DFT results

Sr2InTaO6 in P21/c / r2SCAN meta-GGA / net moment 0.00 μB per formula unit
FeOF in No. 59 / r2SCAN+rVV10 / net moment 0.00 μB per formula unit
Li$_{2}$AgF$_{5}$ in No. 15 / r2SCAN meta-GGA / net moment 0.00 μB per formula unit
La$_{3}$LuO$_{6}$ in No. 148 / r2SCAN meta-GGA / net moment 0.00 μB per formula unit
Sc$_{7}$Si$_{2}$Te$_{2}$ in No. 44 / r2SCAN meta-GGA / net moment 0.00 μB per formula unit
TiTaCo$_{4}$Ag$_{2}$ in No. 115 / r2SCAN meta-GGA (remark: doubtful: the cells may be in different spin or electronic states, so their differences needn't come from the stated change; another spin order may be lower) / net moment 0.81 μB per formula unit
MgAl$_{2}$O$_{4}$ spinel / r2SCAN+rVV10 / net moment 0.00 μB per formula unit
KLiHgS$_{2}$ in No. 119 / HSE06 hybrid DFT / net moment 0.00 μB per formula unit